DFT results

Compound; System; Theory; Remark; Result
fcc Au(100) on a defect chalcopyrite ZnAl₂Te₄(100) substrate; -; r²SCAN+rVV10 with HSE06 band edges; this method failed a lab check: a barrier's change between two metals on one substrate; "electron barrier 1.20 eV; hole barrier 0.993 eV"
amorphous Nb0.6Hf0.4O2.3 on InGaAs2; -; r²SCAN with hybrid band edges; "a learned potential made the glass; this method failed its lab check"; "electron barrier 1.423 eV; hole barrier 3.266 eV"
I4/m Ti5Te4(110) on Pna21 MgGeN2(010); -; r²SCAN+rVV10 with HSE06 band edges; this method failed a lab check: a barrier's change between two metals on one substrate; "electron barrier 1.78 eV; hole barrier 2.38 eV"
a-Tb₀.₈Si₀.₂O₁.₆ on top of SiGe; -; r²SCAN with hybrid band edges; "a learned potential made the glass; this method failed its lab check; 4f levels left out"; "electron barrier 2.383 eV; hole barrier 2.779 eV"
HfC on Ga2AsP(001); -; r²SCAN with HSE06 band edges; "this method failed a lab check: a barrier's change between two contacts on one III–V crystal; this method failed a lab check: a barrier's change between two nitrides or other such compounds on Si or Ge"; "electron barrier 0.75 eV; hole barrier 1.06 eV"
Gd₅Si₃/Si(111); -; r²SCAN with HSE06 band edges; 4f levels left out; "electron barrier 0.270 eV; hole barrier 0.849 eV"
O as an interstitial at the interface of NiSi2(111) on Si(111), type B; 1.95×10¹⁴ per cm²; HSE06; "an idealized interface; the same calculation in r2SCAN failed its lab check"; "electron barrier 0.84 eV; hole barrier 0.31 eV"
orthorhombic Pd₂B(010) on a trirutile ZnSb₂O₆(100) substrate; -; r²SCAN+rVV10 with HSE06 band edges; this method failed a lab check: a barrier's change between two metals on one substrate; "electron barrier -0.215 eV; hole barrier 3.03 eV"
TiCo₂/AlN(10-10); -; r²SCAN with HSE06 band edges; this method failed its lab check; "electron barrier 2.86 eV; hole barrier 2.75 eV"
tetragonal Sr₂Nb₅O₉(001) on a cubic CdS(100) substrate; -; r²SCAN+rVV10 with HSE06 band edges; this method failed a lab check: a barrier's change between two metals on one substrate; "electron barrier -0.25 eV; hole barrier 2.36 eV"
tetragonal HfH₂(112) on a cubic RbHgF₃(100) substrate; -; r²SCAN+rVV10 with HSE06 band edges; this method failed a lab check: a barrier's change between two metals on one substrate; "electron barrier -0.04 eV; hole barrier 2.26 eV"
hexagonal C(0001) on a monoclinic Y₂SiO₅(20-1) substrate; -; r²SCAN+rVV10 with HSE06 band edges; this method failed a lab check: a barrier's change between two metals on one substrate; "electron barrier 3.72 eV; hole barrier 2.84 eV"
Fd-3m TiW(111) [bcc (111)] on P21/m In6S7(001); -; r²SCAN+rVV10 with HSE06 band edges; this method failed a lab check: a barrier's change between two metals on one substrate; "electron barrier 0.0112 eV; hole barrier 0.694 eV"
S substituting for Si at the C54-TiSi₂(010)/Si(001) interface; at a coverage of 1.35 × 10¹⁴ atoms cm⁻²; r2SCAN; "an idealized interface; this method failed its lab check"; "electron barrier 0.21 eV; hole barrier 0.57 eV"
Ti3Pt5 on GaAs(001); -; r²SCAN with HSE06 band edges; this method failed its lab check; "electron barrier 0.06 eV; hole barrier 1.17 eV"
WC-type MoP(10-11) on a TiO₂(100) [P4₂/mnm] substrate; -; r²SCAN+rVV10 with HSE06 band edges; this method failed a lab check: a barrier's change between two metals on one substrate; "electron barrier 0.521 eV; hole barrier 2.85 eV"
Fm-3m YSb(100) on R-3m NiBr2(0001); -; r²SCAN+rVV10 with HSE06 band edges; this method failed a lab check: a barrier's change between two metals on one substrate; "electron barrier 1.04 eV; hole barrier 2.24 eV"
cubic Laves phase ZrW₂(111) on an α-Mg₃Sb₂(0001) substrate; -; r²SCAN+rVV10 with HSE06 band edges; this method failed a lab check: a barrier's change between two metals on one substrate; "electron barrier -0.03 eV; hole barrier 0.55 eV"
orthorhombic Pd₃S(001) on a tetragonal Ba₂OTe(001) substrate; -; r²SCAN+rVV10 with HSE06 band edges; this method failed a lab check: a barrier's change between two metals on one substrate; "electron barrier 1.16 eV; hole barrier 1.25 eV"
Ti₂Ga/F-terminated diamond(111); -; r²SCAN with HSE06 band edges; this method failed its lab check; "electron barrier 0.25 eV; hole barrier 5.04 eV"
orthorhombic LaRh(010) on an orthorhombic AgCu₂PS₄(010) substrate; -; r²SCAN+rVV10 with HSE06 band edges; this method failed a lab check: a barrier's change between two metals on one substrate; "electron barrier 1.20 eV; hole barrier 1.30 eV"
amorphous Lu1O1.29N0.14 on GaN; -; r²SCAN with hybrid band edges; "a learned potential made the glass; this method failed a lab check: barrier for electrons"; electron barrier 1.07 eV
NiAs₂/Ge(001); -; r²SCAN with HSE06 band edges; this method failed its lab check; "electron barrier 0.59 eV; hole barrier 0.06 eV"
Ir(111) deposited on ZnGa₂O₄(001); -; r²SCAN+rVV10 with HSE06 band edges; -; electron barrier 1.41 eV